[DFT (r2SCAN)] YCo3B (space group Pm-3m): ρ = 7.41 g/cc, E_compound − E_competing phases = 149 meV/atom, E_coh = 5.06 eV per atom, Fermi-level density of states = 0.51 per eV per atom
[r2SCAN+rVV10] WMoO6 (space group Pmc21): ρ = 6.35 g/cc, E_compound − E_competing phases = 48 meV/atom, E_coh = 6.10 eV per atom
[DFT (r2SCAN)] tetragonal cesium tetrathioantimonate (Cs3SbS4) (space group P-421c): ρ = 3.53 g/cc, E_coh = 3.14 eV per atom
[DFT (r2SCAN)] RbAg2As (space group I41/amd): ρ = 4.73 g/cc, E_compound − E_competing phases = 132 meV/atom, E_coh = 2.52 eV per atom
[DFT (PBEsol)] BaSn3 (space group P63/mmc): ρ = 6.74 g/cc, Fermi-level density of states = 0.44 per eV per atom
[DFT (r2SCAN)] monoclinic CsCuMnF6 (space group C2/c): ρ = 4.33 g/cc, E_compound − E_competing phases = -2 meV/atom, E_coh = 4.08 eV per atom
[DFT (r2SCAN)] RbLi2ScF6 (space group R-3c): ρ = 2.79 g/cc, E_compound − E_competing phases = 40 meV/atom, E_coh = 4.89 eV per atom
[r2SCAN+rVV10] rhombohedral YCuCdTe3 (space group R3m): ρ = 5.98 g/cc, E_compound − E_competing phases = 37 meV/atom, E_coh = 3.74 eV per atom
[r2SCAN+U+rVV10] Co4I3Br3Cl2 (space group P2): ρ = 4.14 g/cc, E_compound − E_competing phases = 48 meV/atom
[DFT (r2SCAN)] RhAs2 (space group P21/c): ρ = 8.01 g/cc, E_compound − E_competing phases = -64 meV/atom, E_coh = 4.29 eV per atom; vs observed: density = 8.15 g/cm³ (CoSb2 type, X-ray density, X-ray diffraction)
[DFT (r2SCAN)] tetragonal Sr5Ni2Sn (space group I4/mcm): ρ = 4.29 g/cc, E_coh = 2.90 eV per atom, Fermi-level density of states = 0.56 per eV per atom
[DFT (PBE)] rhombohedral Mg4PdO5 (space group R-3m): ρ = 4.64 g/cc, E_compound − E_competing phases = 150 meV/atom, E_coh = 4.62 eV per atom
[rev-vdW-DF2] orthorhombic MoBr2F2 (space group Cmmm): ρ = 4.67 g/cc, E_compound − E_competing phases = 75 meV/atom, Fermi-level density of states = 0.92 per eV per atom
[r2SCAN+U] tetragonal Ba2CrF6 (space group I4/mmm): ρ = 5.24 g/cc
[DFT (PBE)] orthorhombic ZrNbW (space group Imma): ρ = 10.49 g/cc, E_compound − E_competing phases = 30 meV/atom, E_coh = 7.24 eV per atom, Fermi-level density of states = 1.06 per eV per atom
[DFT (r2SCAN)] Li2Ga3 (space group I41/amd): ρ = 4.49 g/cc, E_compound − E_competing phases = 6 meV/atom, E_coh = 2.66 eV per atom, Fermi-level density of states = 0.24 per eV per atom
[DFT (r2SCAN)] trigonal Mg2Zr2C (space group P-3m1): ρ = 4.05 g/cc, E_compound − E_competing phases = -5 meV/atom, E_coh = 4.93 eV per atom, Fermi-level density of states = 0.51 per eV per atom
[DFT (r2SCAN)] sulvanite-type copper vanadium telluride: ρ = 6.06 g/cc, E_compound − E_competing phases = -57 meV/atom, E_coh = 3.48 eV per atom
[DFT (PBEsol)] YGaN2 (space group P3m1): ρ = 5.304 g/cc, mean NN distance = 2.019 Å, a-axis length = 3.518 Å, c = 5.452 Å, average distance from the Ga site to its 4 nearest neighbors = 2.049 Å
[DFT (r2SCAN)] monoclinic Sr4TiRu3O12 (space group P21/c): ρ = 6.15 g/cc, E_compound − E_competing phases = -4 meV/atom, E_coh = 5.65 eV per atom, Fermi-level density of states = 0.06 per eV per atom
[DFT (PBE)] CrGaB (space group Cmcm): ρ = 7.00 g/cc, E_compound − E_competing phases = 146 meV/atom, E_coh = 4.54 eV per atom, Fermi-level density of states = 0.39 per eV per atom
[r2SCAN+U] rhombohedral Ca9FeO10 (space group R-3m): ρ = 3.59 g/cc, E_compound − E_competing phases = 15 meV/atom
[optB86b-vdW] trigonal TlGe3TeI5 (space group P3m1): ρ = 5.65 g/cc, E_compound − E_competing phases = 52 meV/atom
[DFT (r2SCAN)] tetragonal Zn2GeS4 (space group I-42m): ρ = 3.71 g/cc, E_compound − E_competing phases = 7 meV/atom, E_coh = 3.39 eV per atom